Calculated properties

## Co₃Si (space group P6₃/mmc)
r2SCAN meta-GGA results
ΔHf: -0.1 eV per atom

## Cd₂HgZnSe₃S (space group Pmm2)
r2SCAN meta-GGA results
ΔHf: -0.7 eV per atom

## MgLaNi₂P₂ (space group P3̄m1)
optB88-vdW results
remark: doubtful: it includes the strain energy of another functional's geometry
ΔHf: -0.9 eV per atom

## CuNiZn₂Ge (space group P2/m), 1 + 1 superlattice
DFT (PBEsol) results
ΔHf: -0.1 eV per atom

## Cd5Te4S (space group R3m)
r2SCAN+rVV10 results
ΔHf: -0.5 eV per atom

## Ba₂CaZn₆ (space group P6/mmm)
r2SCAN meta-GGA results
ΔHf: -0.2 eV per atom

## TiNiSi₃ (space group Cmmm)
AM05 results
remark: doubtful: it includes the strain energy of another functional's geometry
ΔHf: -0.5 eV per atom

## Rb2AgF6 (space group C2/m)
r2SCAN meta-GGA results
ΔHf: -2.0 eV per atom

## LaAlZrO5 (space group P-1)
r2SCAN meta-GGA results
ΔHf: -3.6 eV per atom

## Sb₂STe₂ (space group R3̄m), isolated sheet, 1 layer
r2SCAN+D3(BJ) results
ΔHf: -0.2 eV per atom

## TiNi4Au (space group F-43m)
r2SCAN meta-GGA results
ΔHf: -0.3 eV per atom

## ZrNiIrIn (space group F-43m)
r2SCAN meta-GGA results
ΔHf: -0.6 eV per atom